Computed values

Ag2GeS3 (space group Cmc21), holes
functional: HSE06 with spin–orbit coupling
highest power factor over relaxation time (300 K): 7.0 ×10¹⁰ W/(m K² s)
highest power factor over relaxation time (600 K): 20 ×10¹⁰ W/(m K² s)
highest power factor over relaxation time (900 K): 33 ×10¹⁰ W/(m K² s)

BaYCuSeS2 (space group Cmcm), electrons
functional: HSE06 with spin–orbit coupling
highest power factor over relaxation time (300 K): 3.8 ×10¹⁰ W/(m K² s)
highest power factor over relaxation time (600 K): 11 ×10¹⁰ W/(m K² s)
highest power factor over relaxation time (900 K): 19 ×10¹⁰ W/(m K² s)

LaAgO₂ (space group P6₃/mmc, No. 194), mobile electrons
functional: r²SCAN with spin–orbit coupling
highest power factor over relaxation time (600 K): 28 ×10¹⁰ W/(m K² s)
highest power factor over relaxation time (900 K): 44 ×10¹⁰ W/(m K² s)

Ag₂In₂TeSe₃ (space group C2, No. 5), hole transport
functional: r²SCAN with spin–orbit coupling
remark: The undoped crystal's own electrons and holes change the coefficient by 10 μV/K or more up to 10¹⁸ per cm³ at 600 K and up to 10¹⁹ at 900 K, and the second set's often at heavier doping and lower temperature too. Those values, of which some even have their sign reversed, hang on the gap, and on giving electrons and holes the same relaxation time. r2SCAN usually makes a gap too narrow. HSE06 gives these bands a gap of 0.85 eV
highest power factor over relaxation time (with a coefficient of at least 100 microvolt per K, 300 K): 6.1 ×10¹⁰ W/(m K² s)

AgGaAl₄S₈ (space group P-42m, No. 111), mobile electrons
functional: r²SCAN with spin–orbit coupling
highest power factor over relaxation time (with a coefficient of at least 100 microvolt per K, 300 K): 3.5 ×10¹⁰ W/(m K² s)

HoD3-type TmH₃, hole transport
functional: HSE06
highest power factor over relaxation time (300 K): 2.4 ×10¹⁰ W/(m K² s)
highest power factor over relaxation time (600 K): 6.7 ×10¹⁰ W/(m K² s)
highest power factor over relaxation time (900 K): 12 ×10¹⁰ W/(m K² s)

Ba₆SnNb₄O₁₈ (space group R-3m, No. 166), mobile electrons
functional: HSE06 with spin–orbit coupling
highest power factor over relaxation time (300 K): 22 ×10¹⁰ W/(m K² s)
highest power factor over relaxation time (600 K): 39 ×10¹⁰ W/(m K² s)
highest power factor over relaxation time (900 K): 47 ×10¹⁰ W/(m K² s)

CdIn4As4Se (space group R3m), holes
functional: r²SCAN with spin–orbit coupling
remark: The undoped crystal's own electrons and holes change the coefficient by 10 μV/K or more up to 10¹⁸ per cm³ at 300 K, up to 10¹⁹ at 600 K and up to 10²⁰ at 900 K, and the second set's often at heavier doping and lower temperature too. Those values, of which some even have their sign reversed, hang on the gap, and on giving electrons and holes the same relaxation time. r2SCAN usually makes a gap too narrow. HSE06 gives these bands a gap of 0.35 eV
highest power factor over relaxation time (with a coefficient of at least 100 microvolt per K, 600 K): 11 ×10¹⁰ W/(m K² s)

Sr4Sn4O11 (space group Pm), electrons
functional: HSE06 with spin–orbit coupling
highest power factor over relaxation time (300 K): 2.6 ×10¹⁰ W/(m K² s)
highest power factor over relaxation time (600 K): 7.1 ×10¹⁰ W/(m K² s)
highest power factor over relaxation time (900 K): 13 ×10¹⁰ W/(m K² s)

Cs2NaYCl6 (space group Fm-3m), holes
functional: r²SCAN with spin–orbit coupling
highest power factor over relaxation time (300 K): 25 ×10¹⁰ W/(m K² s)
highest power factor over relaxation time (600 K): 36 ×10¹⁰ W/(m K² s)
highest power factor over relaxation time (900 K): 41 ×10¹⁰ W/(m K² s)

Pb₉TiO₁₁ (space group P4, No. 75), mobile electrons
functional: HSE06 with spin–orbit coupling
highest power factor over relaxation time (with a coefficient of at least 100 microvolt per K, 300 K): 4.8 ×10¹⁰ W/(m K² s)

Cu₂MgSiTe₄ (space group I-42m, No. 121), hole transport
functional: r²SCAN with spin–orbit coupling
remark: The undoped crystal's own electrons and holes change the coefficient by 10 μV/K or more up to 10¹⁸ per cm³ at 900 K, and the second set's often at heavier doping and lower temperature too. Those values hang on the gap, and on giving electrons and holes the same relaxation time. r2SCAN usually makes a gap too narrow. HSE06 gives these bands a gap of 1.37 eV
highest power factor over relaxation time (with a coefficient of at least 100 microvolt per K, 600 K): 20 ×10¹⁰ W/(m K² s)